Pt3STeSe4 (space group P1)
functional: r2SCAN+D3(BJ)
mean bond length at the Te site for 3-fold coordination: 2.630 angstrom

HfZrPtTe6 (space group Cm, #8)
functional: r2SCAN+rVV10
mean bond length at the Te site for 3-fold coordination: 2.841 angstrom